DFT results

crystal, space group, method, result, measured
AuPdSr2N, P4/mmm, r2SCAN meta-GGA, hull distance 55 meV atom⁻¹; cohesive energy 3.85 eV atom⁻¹; DOS at the Fermi level 0.41 per eV per atom; unrenormalised electronic heat capacity coefficient 4.80 mJ/(mol K²); crystallographic density D_x 7.38 g cm⁻³; energy of formation including the spin-orbit interaction -0.659 eV atom⁻¹, -
In2Se3, Imm2, r2SCAN+rVV10, lattice vibrational entropy at 50 K 39.0 J/(mol K); lattice vibrational entropy at 100 K 88.5 J/(mol K); lattice vibrational entropy at 200 K 160.5 J/(mol K); lattice vibrational entropy at 298 K 207.0 J/(mol K); lattice vibrational entropy at 600 K 292.5 J/(mol K); lattice vibrational entropy at 1000 K 355.5 J/(mol K), In2Se3 (hexagonal): standard entropy 201.3 J/(mol K) (298 K)
Sc6Rh2Au, Immm, r2SCAN meta-GGA, hull distance 51 meV atom⁻¹; cohesive energy 4.95 eV atom⁻¹; DOS at the Fermi level 0.83 per eV per atom; unrenormalised electronic heat capacity coefficient 17.55 mJ/(mol K²); crystallographic density D_x 6.10 g cm⁻³; energy of formation including the spin-orbit interaction -0.688 eV atom⁻¹, -
PtPdAs4, P21/c, PET-OMAD-S (machine-learned potential), orientation-averaged linear thermal expansion coefficient α_L(300 K) 8.692 ppm/K; Grüneisen constant γ at 300 K 1.570; isobaric heat capacity at 300 K 141.30 J/(mol K); third-law entropy at 298.15 K 184.50 J/(mol K), -
Pt9CrZr2, P4/mmm, r2SCAN meta-GGA, hull distance 8 meV atom⁻¹; cohesive energy 6.35 eV atom⁻¹; DOS at the Fermi level 0.68 per eV per atom; unrenormalised electronic heat capacity coefficient 19.1 mJ/(mol K²); crystallographic density D_x 17.39 g cm⁻³; energy of formation including the spin-orbit interaction -0.822 eV atom⁻¹, -
Au2NiSc3, P4/mmm, r2SCAN meta-GGA, hull distance 17 meV atom⁻¹; cohesive energy 4.64 eV atom⁻¹; DOS at the Fermi level 0.66 per eV per atom; unrenormalised electronic heat capacity coefficient 9.30 mJ/(mol K²); crystallographic density D_x 8.97 g cm⁻³; energy of formation including the spin-orbit interaction -0.737 eV atom⁻¹, -
ZnTe, P6222, "r2SCAN+rVV10, harmonic", ratio of the frequencies just above and just below the lowest phonon gap in r2SCAN (1 for a gapless spectrum) 1.05; r2SCAN ZPE 22.3 meV atom⁻¹; entropy of lattice vibrations at 298 K at the r2SCAN level 84.2 J/(mol K), "ZnTe (F-43m): standard entropy 82.12 J/(mol K) (298 K, from fit to measured heat capacities, calorimetry)"
ErZn3, Pnma, r2SCAN meta-GGA, hull distance 0.0 meV atom⁻¹; DOS at the Fermi level 0.40 per eV per atom; unrenormalised electronic heat capacity coefficient 3.76 mJ/(mol K²); crystallographic density D_x 8.60 g cm⁻³, -
Ga2CuY, Cmcm, r2SCAN meta-GGA, hull distance 0.0 meV atom⁻¹; cohesive energy 4.02 eV atom⁻¹; DOS at the Fermi level 0.43 per eV per atom; unrenormalised electronic heat capacity coefficient 4.04 mJ/(mol K²); crystallographic density D_x 6.64 g cm⁻³, -
GaCdLi3, P21/m, r2SCAN meta-GGA, hull distance 12 meV atom⁻¹; cohesive energy 2.01 eV atom⁻¹; DOS at the Fermi level 0.24 per eV per atom; unrenormalised electronic heat capacity coefficient 2.80 mJ/(mol K²); crystallographic density D_x 4.05 g cm⁻³, -
Ga3AlN4, Pm, r2SCAN meta-GGA, lattice vibrational entropy at 50 K 3.2 J/(mol K); lattice vibrational entropy at 100 K 21.6 J/(mol K); lattice vibrational entropy at 200 K 68.8 J/(mol K); lattice vibrational entropy at 298 K 115.2 J/(mol K); lattice vibrational entropy at 600 K 227.2 J/(mol K); lattice vibrational entropy at 1000 K 321.6 J/(mol K), -
GaNiTa, Cmcm, PBEsol+DMFT, electronic specific heat coefficient 3.177 mJ/(mol K²), -